Computed values

Within r²SCAN+rVV10, MgTa2S4 (P-3m1) is found to have a cell volume V (7 atoms) of 122.5 Å³. S2Sb2Te (I4/mmm) was studied in DFT-PBE, where its cell volume (Z = 2) equals 259.3 Å³. Within HSE06+D3(BJ), tantalum disulfide (TaS2) (Cm) is found to have a unit cell volume of 109.1 Å³ and a number of atoms in the cell of 6. Mn3Ni2 (Immm) was studied in PET-OMat-S (machine-learned potential), where its volume of the unit cell equals 109.7 Å³ and its number of atoms in the cell equals 10.